DFT results

MACE-MPA-0 (machine-learned potential) gives Hf2ZrN (Cmmm) (+1.2% uniaxial strain along [010]) a lowest ω_opt(Γ) (< 0 if imaginary) of 77.15 cm⁻¹.
r2SCAN+U gives MoNbMgO6 (P42nm, No. 102) an energy above the convex hull of 55 meV atom⁻¹ and a density of 5.08 g/cc.
r2SCAN with HSE06 band edges predicts that crystalline CuMo/a-HfO2, interfacial oxygen 4.5 nm⁻² (remark: a learned potential made the glass; doubtful) has a hole barrier height of 3.609 eV.
r2SCAN with HSE06 band edges gives Ta5Si3 on Si(001), with segregated Sr (remark: this method failed its lab check) an electron barrier height of 0.34 eV and a hole barrier height of 0.78 eV.